| Compound | Space group | System | Functional | Remark | Result | measured |
|---|---|---|---|---|---|---|
| cubic LaAlO3 | Pm-3m | - | HLE17 | - | spectral reflectance at 589 nm 16.31 %; index of refraction at 589 nm 2.355; absorption index k at 589 nm 0.000; index of refraction at 193 nm 2.243; absorption index k at 193 nm 0.191 | LaAlO3 (phase not stated): refractive index 4.98 (at 299792 nm, at 1 THz) |
| cubic TbZn(111) on hexagonal AuSn(0001) | - | - | r2SCAN+rVV10 | - | d_min (film–substrate) 2.58 Å | - |
| HgIn4As4Se | R3m | Dy on Hg's site | HSE06 | 4f levels left out | (+1/0) CTL above the VBM 0.30 eV; (+1/0) CTL below the CBM 0.00 eV | - |
| CuRb2GeCl5 | Cmc2_1 | - | r2SCAN+rVV10 | - | distance to the convex hull 59 meV per atom; cohesive energy E_c 3.31 eV per atom; density ρ 3.35 g/cm3 | - |
| amorphous Al0.3Mg0.28Si0.27Zr0.15O0.628N0.628 | - | - | r2SCAN+rVV10 | a learned potential made the glass | density ρ 3.41 g/cm3 | - |
| CsNbN2 | Fd-3m | holes | r2SCAN + spin-orbit coupling | - | Seebeck coefficient S at T = 300 K and doping concentration 1e+18 cm⁻³ 648 μV/K; Seebeck coefficient S at T = 300 K and doping concentration 1e+19 cm⁻³ 450 μV/K; Seebeck coefficient S at T = 300 K and doping concentration 1e+20 cm⁻³ 252 μV/K; Seebeck coefficient S at T = 300 K and doping concentration 1e+21 cm⁻³ 67 μV/K | - |
| Cr3NiS6 | R-3 | at 300 kelvin | r²SCAN | metallic, and in good metals electrons carry most of the heat; the lattice part leaves out scattering by electrons, so may be too high | κ_L along a in a single 100 nm grain 4.3 W m⁻¹ K⁻¹; single-grain lattice thermal conductivity κ_l (b axis, 100 nm grain) 4.3 W m⁻¹ K⁻¹; lattice contribution to the thermal conductivity along c within one grain of size 100 nm 2.0 W m⁻¹ K⁻¹ | - |
| InCuAgTe3 | Cm | - | MACE-MPA-0 (machine-learned potential) | - | formation energy -0.2 eV per atom | - |
| CaPdZn2 | Pnma | - | r²SCAN | - | width of the energy range where the principal components of Re ε differ in sign 0.00 eV; average imaginary part of the interband relative permittivity (800–2500 nm) 39 | - |
| InMg2CuS4 | I-42m | Sn on the In site (Sn_{In}), in the growth environment that most promotes this defect | r2SCAN with HSE06 band edges | - | formation energy at the VBM for charge state +1 -0.76 eV; formation energy at the VBM for charge state 0 0.89 eV; formation energy at the VBM for charge state -1 2.94 eV | - |
| hafnium oxide | Pca2_1 | - | PBEsol | - | calculated lowest direct band-gap energy E_dir 4.559 eV | HfO2 (phase not stated): smallest direct gap 5.9 eV |
| VCrCsI6 | P312 | - | HSE06 | - | calculated minimum direct band gap 1.66 eV; bandgap calculated with spin–orbit coupling (SOC) 1.63 eV | - |
| Al3GaY3P7 | R3m | - | r²SCAN | - | formation energy -0.8 eV per atom | - |
| Rb3GePSe7 | P-1 | - | r2SCAN+rVV10 | - | electron effective mass at 25° from [110] 1.2 m_e; electron effective mass at 5° from [1−10] 2.5 m_e; m_e* (18° from c*) 5.4 m_e | - |
| RhVTe2 | P-3m1 | - | r2SCAN+rVV10 | - | calculated electronic band gap 0.0 eV | - |
| K3Ge(OH)S3·H2O | P-1 | - | HSE06 | - | calculated electronic band gap 4.4 eV | band gap 3.7 eV (triclinic) |